Within r2SCAN, hafnon (HfSiO4) is found to have a cell volume V (Z = 4) of 256.4 Å³.
Cu3Pt3S8 [R-3m] was studied in r2SCAN, where its volume of the unit cell (hexagonal axes, 42 atoms) equals 758.5 Å³.
Within LAK, BaCaAsH [P63mc] is found to have a cell volume V of 234.2 Å³, a number of atoms in the cell of 8 and a volume per atom of 29.28 Å³.
Within PBEsol, trigonal NaCsFrSb [P-3m1, no. 164] is found to have a cell volume V (8 atoms) of 360.2 Å³ and a volume per atom of 45.03 Å³.